DFT results

TiNbO3N [P21] | r²SCAN | formation energy -2.6 eV/atom
MnTeS2 [P2/m] | r2SCAN+rVV10 | volume 23 Å³/atom
monoclinic Au2Rb2Se3 [C2/c] | r2SCAN+rVV10 | energy above hull 33 meV/atom | cohesive energy 3.20 eV/atom | density 6.20 g/cm³ | formation energy with spin-orbit coupling -0.701 eV/atom
AlTeBr [Pbca] | G0W0 with spin-orbit coupling | calculated band gap 4.5 eV
monoclinic Cr3Se3S [Cm] | r²SCAN | plasma frequency 1.55 eV | rms Fermi velocity 2.57 ×10⁵ m/s | resistivity times mean free path 59.3 ×10⁻¹⁶ Ω m² | lowest plasma frequency 1.19 eV | highest plasma frequency 1.80 eV | resistivity times mean free path along best axis 47.2 ×10⁻¹⁶ Ω m²
InxY1−xN (x = 0.933) [P6_3mc], disordered solid solution | HSE06 | calculated band gap with spin-orbit coupling 0.95 eV
Cu2ZnSiTe2Se2 [Fmm2], (100) surface, ending in half a plane of Cu over Se, from the bulk band edges | r²SCAN | surface electron affinity 4.6 eV
shirokshinite (K0.5Na0.5MgSi2O5F) | HSE06 | calculated least direct gap 7.27 eV | calculated band gap with spin-orbit coupling 7.27 eV
cubic SnV6Sb [Pm-3] | r²SCAN | net magnetic moment 0.0 μB/atom
monoclinic Tl2SrSe2O6 [C2/m] | r2SCAN+rVV10 | electron mass within layers 0.57 m_e | electron density of states mass 0.72 m_e | effective density of conduction states at 300 K 1.5e+19 per cm³ | distance to the next conduction band 1.12 eV | hole mass 1.5 m_e | hole mass within layers 2.8 m_e
MgPd2Au [P4/mmm] | r²SCAN | plasma frequency 5.97 eV | rms Fermi velocity 7.04 ×10⁵ m/s | resistivity times mean free path 11.2 ×10⁻¹⁶ Ω m² | lowest plasma frequency 5.68 eV | highest plasma frequency 6.52 eV | resistivity times mean free path along best axis 10.0 ×10⁻¹⁶ Ω m²
Rb2BaCdBi2 [Pmc21] | r2SCAN+rVV10 | nearest neighbours (Cd–Bi) 3.07 Å | nearest neighbours (Rb–Bi) 3.53 Å | nearest neighbours (Ba–Bi) 3.54 Å
orthorhombic NiLaGeSi [Cmcm] | r²SCAN | electrons per atom (filled shells, La 5d) 2.3 | band centre from the Fermi level (filled shells, La 5d) -2.79 eV | electrons per atom (filled shells, La 4f) 0.2 | band centre from the Fermi level (filled shells, La 4f) -1.87 eV | electrons per atom (filled shells, Ni 3d) 8.9 | band centre from the Fermi level (filled shells, Ni 3d) -2.32 eV
UB2 [P6/mmm], (11-22) surface | r²SCAN | work function 2.9 eV; vs experimental value: UB2 (P6/mmm): work function = 3.3 eV (thermionic emission)
Ga–Ge–Si–Te glass (14 at.% Ga, 27 at.% Ge, 13 at.% Si and 46 at.% Te) | r2SCAN+rVV10 (remark: a learned potential made the glass; its conductivities tend to be high) | Cahill-Pohl minimum thermal conductivity at 300 K 0.35 W/(m K) | Cahill-Pohl minimum thermal conductivity at high temperature 0.36 W/(m K) | longitudinal speed of sound 2.89 km/s | transverse speed of sound 1.66 km/s
Ru (10-11)/Pd20Te7 (11-20) interface | r2SCAN+rVV10 | work of separation 3.43 J/m² | shortest distance across 2.53 Å | contact potential 0.171 eV
monoclinic SnNa4O3 [Cc] | Boltzmann equation in the hybrid HSE06 | share of the lattice thermal conductivity that is tunnelling between modes at 300 K by the Boltzmann equation in HSE06 27.00 % | ratio of the best direction's lattice thermal conductivity to the worst's at 300 K by the Boltzmann equation in HSE06 1.57 | lattice thermal conductivity in HSE06 at 300 K in the worst direction 1.10 W/(m K) | mean width of the phonons, as a share of their frequency, at 300 K by the Boltzmann equation in HSE06 4.60 % | mean lattice thermal conductivity at 300 K by the Boltzmann equation in HSE06 1.43 W/(m K)
tetragonal Pd5SiSb [P4/mmm] | r²SCAN | states at the Fermi level per eV per atom of its element (Pd 4d) 0.24 | states at the Fermi level per eV per atom of its element (Si 3p) 0.13 | states at the Fermi level per eV per atom of its element (Sb 5s) 0.043 | states at the Fermi level per eV per atom of its element (Sb 5p) 0.72
monoclinic Ac4N2Te3 [C2/m] | TASK | hole mass (harmonic mean over directions) 1.238 m_e
tetragonal Mo7Ta [P4/mmm] | SevenNet-0 (machine-learned potential) | volume 16 Å³/atom
cubic Co9Se6S2 [Fm-3m] | r²SCAN | formation energy -0.3 eV/atom
tetragonal ordered Cs0.5K0.5NaSe [P4mm], in the CsKNa2S2 lattice | r²SCAN | calculated band gap 2.9 eV
tetragonal NiFe2Ti3 [P4/mmm] | r²SCAN | absorption of a small sphere in water (400 to 700 nm) 11 μm²/μm³ | absorption of a small sphere in water (700 to 1350 nm) 5.3 μm²/μm³
monoclinic Pt2PdF9 [C2] | r²SCAN | mean phonon frequency (Pd) 106 cm-1 | mean phonon frequency (Pt) 182 cm-1 | mean phonon frequency (F) 310 cm-1
orthorhombic Ag3Ca [Pmmn] | r²SCAN | interband ε2 (3 eV) 2.2 | interband ε2 (5 eV) 4.7
hexagonal ZrHfCTe [P6_3mc] | OFR2 | density of states within about 0.2 eV of the Fermi level 0.231 states/eV per atom
CuAlS2 (110)/BeSe (110) heterojunction | HSE06 | valence offset (film less substrate) 0.09 eV
monoclinic IrAgF5 [C2/c] | r²SCAN | isochoric specific heat at 298 K 0.371 J/(g K)
orthorhombic IrFe2 [Cmcm] | r2SCAN, for its lowest face | surface energy 2.18 J/m² | work function 5.01 eV
orthorhombic Be2B2O5 [Cmc2_1] | HSE06 | calculated least direct gap 9.74 eV
orthorhombic IrSe2 [Pnma], conduction electrons | HSE06 + spin-orbit coupling | highest power factor over relaxation time (300 K) 3.7 ×10¹⁰ W/(m K² s) | highest power factor over relaxation time (600 K) 2.4 ×10¹⁰ W/(m K² s) | highest power factor over relaxation time (900 K) 0.68 ×10¹⁰ W/(m K² s)
Ti2TaCo3 [Imma] | r²SCAN | Curie temperature 503 K | mean field temperature 614 K | Curie Weiss temperature 610 K | magnon bandwidth 417 meV